Calculated properties

Calculations on ZrRhPtZn (I-4m2) with r2SCAN yield a mean interband ε2 from 800 to 2500 nm of 20.
Calculations on Sc2TiZnO (P4/mmm) with r2SCAN yield a mean interband ε2 from 800 to 2500 nm of 25.
Calculations on Rh6PtAl (C2/m) with r2SCAN yield a mean interband ε2 from 800 to 2500 nm of 106.
With r2SCAN, we obtain for EuCuP (P6_3/mmc) a mean interband ε2 from 800 to 2500 nm of 9.0.
With r2SCAN, we obtain for Mo2Ni5Ir2 (P-1) a mean interband ε2 from 800 to 2500 nm of 74.
Calculations on Ti2CrIr2AgAl2 (P-4m2) with r2SCAN yield a mean interband ε2 from 800 to 2500 nm of 24.
With r2SCAN, we obtain for Co3Zn5 (Cmmm) a mean interband ε2 from 800 to 2500 nm of 20.
Calculations on Pd2AgAu3In3 (P-62m) with r2SCAN yield a mean interband ε2 from 800 to 2500 nm of 50.